Simulation summary

formula; space group; system; functional; remark; result
NaHgSbSe4; I-4, No. 82; at the lattice parameters of NaHgSbS4; HSE12s; without LO-TO splitting; highest optical phonon frequency at Γ 275 cm⁻¹
AgPtAsS2; Cmc21; (100) surface, ending in AgPtAsS2 over AgPtAsS2, from the bulk band edges; HSE06; -; surface IP 5.84 eV
fcc Ar; -; (111) biaxial strain, ε∥ = +1.6%, ε⊥ = 0; SCAN+rVV10; doubtful; hole eff. mass (directional harmonic avg.) 2.414 m_0
platinum palladium selenide (PtPdSe4); P21/c, No. 14; biaxially strained by +1.5% in the (001) plane; r²SCAN+rVV10; -; lowest ω_opt(Γ) (< 0 if imaginary) 13.00 cm⁻¹
potassium calcium manganese iodide (K2CaMnI6); R-3, No. 148; -; r²SCAN+U+rVV10; -; "E_hull 51 meV/atom; density 3.91 g/cc; formation energy E_f calculated with spin–orbit coupling (SOC) -1.425 eV atom⁻¹"
ordered Mg0.9375Cd0.0625; P-6m2, No. 187; -; r2SCAN; -; "shear modulus 24 GPa; modulus of elasticity in tension 60 GPa"
Sc2CuZn intermetallic; Fm-3m, No. 225; -; r2SCAN; -; "bare intraband plasma frequency ħω_p 5.27 eV; lowest plasmon energy 13.24 eV; percentage of solar radiation absorbed by an opaque slab 47 %; visible light transmission (VLT) through a 10 nm film 41 %; ⟨ε2^inter⟩ (800–2500 nm) 11"
Nb6Cr intermetallic; C2/m, No. 12; -; MACE-MPA-0 (machine-learned potential); -; V/N 17.2 Å^3/atom
dehydroxylated pyrophyllite (Al2Si4O11); P-1, No. 2; -; r²SCAN+rVV10; -; electron effective mass 0.51 m_0
film of pyrite-type PdSb2 (100) on cubic Si (111); -; -; r²SCAN+rVV10 with HSE06 band edges; this method failed a lab check: a barrier's change between two metals on one substrate; "electron barrier height 0.68 eV; hole barrier height 0.44 eV"
cubic Laves phase CaPt2; -; -; r2SCAN; -; "bare intraband plasma frequency ħω_p 4.89 eV; LSPR quality factor −ε′/ε″ (λ = 633 nm) 0.39; percentage of solar radiation absorbed by an opaque slab 37 %; visible light transmission (VLT) through a 10 nm film 28 %; ⟨ε2^inter⟩ (800–2500 nm) 32"
lithium chromium oxide (Li4CrO4); Cmcm, No. 63; -; r²SCAN+U; -; V/N 9.6 Å^3/atom
Cm2GeMoO8; I-4; -; r2SCAN; -; "⟨V_Bader⟩(Cm) 16.2 Å³; average Bader volume per Ge atom 7.4 Å³; average Bader volume per Mo atom 9.5 Å³; average Bader volume per O atom 13.1 Å³"
Mn2FeSn3 intermetallic; Cmmm, No. 65; -; r2SCAN; -; "density 7.45 g/cc; ΔE vs. competing phases 21 meV/atom; cohesive energy 3.48 eV atom⁻¹; DOS(EF) 0.38 per eV per atom"
tantalum nickel boride (Ta2NiB2); P4/mbm, No. 127; -; r2SCAN; -; "ε2^inter(3 eV) 16; ε2^inter(5 eV) 12"
cesium lead copper chloride (Cs2PbCu2Cl6); C2/m, No. 12; -; r²SCAN+rVV10; -; "electron effective mass along the b axis 0.36 m_0; effective mass of electrons at an angle of 12° to the crystallographic c axis 0.37 m_0; mn* at 12° to the bc-plane normal 0.47 m_0"
CaBi2O5; Cmcm; -; r2SCAN; -; DOS(EF) (with SOC) 0.26 per eV per atom
Ca2Au2Al3 intermetallic; C2/m, No. 12; -; r2SCAN; -; "ε2^inter(3 eV) 9.3; ε2^inter(5 eV) 4.8"
yttrium nickel carbide (YNiC2); Amm2, No. 38; -; r2SCAN; -; "electron-phonon coupling parameter λep 0.52; proportion of the total e-ph coupling strength λ carried by the three lowest-lying branches 47 %; Tc 2.1 K; Tc^aniso 2.1 K; Tc (McMillan) 2.6 K; Allen-Dynes superconducting critical temperature 2.7 K"
Na6OS2; P-3m1, No. 164; -; DSH; -; calculated electronic band gap 4.25 eV
magnesium chromium oxide (Mg2CrO4); C2/c, No. 15; -; r²SCAN+U; -; "average Mg Bader charge 1.75 e; average Cr Bader charge 2.09 e; average O Bader charge -1.40 e"
C; Fd-3m, No. 227; Mg(C) defect; HSE06; -; "(0/+1) charge transition level above the VBM 1.32 eV; (0/+1) charge transition level below the CBM 3.99 eV; (-1/0) charge transition level above the VBM 2.10 eV; (-1/0) charge transition level below the CBM 3.20 eV; (-2/-1) charge transition level above the VBM 2.92 eV; (-2/-1) charge transition level below the CBM 2.38 eV"
thallium copper osmium chloride (TlCu2OsCl8); P-1, No. 2; -; r²SCAN+U+rVV10; -; "Tl 6s projected DOS at the Fermi level (states/eV per Tl atom) 0.005; Tl 6p projected DOS at the Fermi level (states/eV per Tl atom) 0.007; Cu 3d projected DOS at the Fermi level (states/eV per Cu atom) 0.49; Os 5d projected DOS at the Fermi level (states/eV per Os atom) 0.28; Cl 3p projected DOS at the Fermi level (states/eV per Cl atom) 0.10"
barium copper arsenide (BaCu2As2); I4/mmm, No. 139; -; r2SCAN; -; "Ba-projected mean phonon frequency 86 cm⁻¹; Cu-projected mean phonon frequency 121 cm⁻¹; As-projected mean phonon frequency 140 cm⁻¹"
indium tin fluoride (InSnF7); P21/c, No. 14; -; r2SCAN; -; "nearest-neighbour Sn–F distance 1.96 Å; nearest-neighbour In–F distance 2.09 Å"
YRuGa3 intermetallic; Pm-3m, No. 221; -; r2SCAN; metallic, and in good metals electrons carry most of the heat; "B/G 1.84; longitudinal elastic wave velocity (vl) 5.23 km/s; transverse acoustic velocity 2.94 km/s; average elastic wave velocity vm 3.27 km/s; T_Debye 376 K; minimum phonon thermal conductivity 0.92 W/m·K"
potassium silver beryllium fluoride (KAgBeF5); C2/c, No. 15; -; r2SCAN; -; "E_hull 27 meV/atom; cohesive energy 4.07 eV atom⁻¹; density 3.63 g/cc"
RhPd8Au2 intermetallic; C2/m, No. 12; -; r2SCAN; -; "ρ × λ (worst axis) 12.1 ×10⁻¹⁶ Ω m²; transport spin polarization 46 %"
Sr2PtAu; P21/m; -; r2SCAN; -; DOS at EF 0.38 per eV per atom
trigonal KLiSO4; -; -; r2SCAN; -; electron effective mass 0.62 m_0
ordered Sn0.5Ge1.5C; Cm, No. 8; pressurized to 8 GPa; SCAN; -; D(E) averaged from about 0.2 eV below to about 0.2 eV above EF 0.253 states/eV per atom
V3Fe5Zn2; Cm; -; r2SCAN; the magnetic order is undecided; "maximum local magnetic moment 2.66 Bohr magnetons; μ0M 0.71 T; Fermi-level spin polarization magnitude 16 %"